Task: estimate the r²SCAN result for Ba2O10Ta2Te (#61).
Answer: isochoric specific heat at 298 K 0.309 J/(g K)

Task: estimate the r²SCAN result for AsMg2N3 (#36).
Answer: isochoric specific heat at 298 K 0.621 J/(g K)

Task: estimate the r2SCAN+rVV10 result for BaSnTe2 (#14).
Answer: isochoric specific heat at 298 K 0.192 J/(g K)

Task: estimate the r²SCAN result for GeIn2MgN4 (#121).
Answer: isochoric specific heat at 298 K 0.382 J/(g K)

Task: estimate the r²SCAN result for As2Mg (#98).
Answer: isochoric specific heat at 298 K 0.399 J/(g K)

Task: estimate the r²SCAN result for monoclinic Lu2O3 (C2/m).
Answer: isochoric specific heat at 298 K 0.254 J/(g K)

Task: estimate the r2SCAN+rVV10 result for BaLa2MnSe5 (#140).
Answer: isochoric specific heat at 298 K 0.251 J/(g K)

Task: estimate the r2SCAN+rVV10 result for Cu2MoSe4 (#121).
Answer: isochoric specific heat at 298 K 0.303 J/(g K)